Q: What does DFT (r2SCAN) give for tetragonal V5CoPt4 in P4/mmm?
A: The calculated Eg is 0.00 eV.

Q: What does DFT (r2SCAN) give for orthorhombic EuRhIn2 in Cmcm?
A: The calculated Eg is 0.00 eV.

Q: What does hybrid DFT (HSE06) give for tetragonal RuInGa2 in P4_2/mnm?
A: The calculated Eg is 0.00 eV.

Q: What does DFT-PBEsol give for the (010) surface of Mg5VO6 in C2/m (13.4 Å film)?
A: The calculated Eg is 0.00 eV.